Calculated properties

HgF2 (space group Fm-3m) / PBEsol (remark: doubtful: two programs disagree under PBEsol) / Grüneisen γ(300 K): 2.613